2H-CSi, pressurized to 6 GPa; DFT-PBE; lowest optical phonon frequency at Γ (imaginary shown as negative) 256.3 1/cm
rhombohedral GeLa2SiTe (space group R3m, rhombohedral), compare: mixture; BEEF-vdW; BEEF-vdW formation energy -1.045 eV/atom; BEEF-vdW ensemble standard deviation of the formation energy 0.128 eV/atom; spread of ΔE = E − E(competing-phase mixture) 6 meV atom⁻¹; fraction of the ensemble in which it is lower in energy than the mixture of competing phases 0.0 %
cubic Cl8MnNa6 (space group Fm-3m, cubic); r2SCAN+U; degree of spin polarisation of a current flowing in the best direction 0.0 %; maximum altermagnetic spin splitting 0.00 eV; average altermagnetic (AM) splitting of opposite-spin bands 0.000 eV
orthorhombic BeCa2PdPt2 (space group Pbcm, orthorhombic); DFT (r2SCAN); D_calc 9.37 g/cm³; energy relative to competing phases 30 meV atom⁻¹; cohesion energy 4.75 eV/atom; DOS(E_F) 0.27 per eV per atom
orthorhombic Ac3Au2Rh2 (space group Cmmm, orthorhombic); DFT (r2SCAN); D_calc 11.65 g/cm³; energy relative to competing phases 72 meV atom⁻¹; cohesion energy 4.79 eV/atom; DOS(E_F) 0.64 per eV per atom
zinc-blende CdTe (space group F-43m); DFT (LDA); arithmetic mean of the Voigt and Reuss shear moduli 15.04 GPa; VRH Young's modulus 40.68 GPa; C11 58.06 GPa; C12 39.89 GPa; C44 21.08 GPa; VRH Poisson's ratio 0.352 [expt.: shear modulus 13.9 GPa (polycrystal), Young's modulus 37 GPa (zincblende), C11 53.51 GPa (zincblende, 298 K), C12 36.5 GPa (cubic, single crystal, 300 K, ultrasonic or resonance frequency), C44 19.6 GPa (zincblende, 77 K), Poisson's ratio 0.41 (zincblende)]
AlTaC2 (space group R-3m); DFT-PBE; formation enthalpy -0.1 eV/atom
Na6Ba10W5O28 (space group I-4); hybrid DFT (HSE06); formation enthalpy -2.5 eV/atom
Mo3Al2Si4 (space group C222); DFT (r2SCAN); formation enthalpy -0.4 eV/atom
TlNi2Se3 (space group R-3m); r2SCAN+rVV10; lowest zone-center optical phonon frequency 47 1/cm; wavenumber of the highest vibrational mode at the Brillouin zone center with TO–LO splitting 298 1/cm
Pa3Ir3Sb4 (space group I-43d); r2SCAN+rVV10; D_calc 13.15 g/cm³; energy relative to competing phases -161 meV atom⁻¹; cohesion energy 6.35 eV/atom
LiZnPS4 (space group I-4); DFT-PBE; D_calc 2.50 g/cm³; energy relative to competing phases -9 meV atom⁻¹; cohesion energy 3.31 eV/atom